Computed values

Compound, Space group, Case, Method, Full-matrix-element hole mobility along the axis where it is largest [cm²/Vs], Weighted hole mobility μ(m*_DOS/m_e)^(3/2) [cm²/Vs], τ_m (holes) [fs], abs(S) at n_h = 10¹⁸ cm⁻³ (same model) [μV K⁻¹], Acoustic-phonon share of the inverse hole mobility 1/μ_h (nearest 5%) [%], Hole density-of-states effective mass (HSE06 bands) [mₑ]
LiAlSi2C3, Cmc21, carriers: holes, "PBEsol, with HSE06's band energies", 590, 270, 84, 430, 30, 1.00